Calculated properties

* La$_2$Zn$_2$SiGe [No. 187]: mBEEF DOS within ~0.2 eV of E$_F$ 0.629 states/eV per atom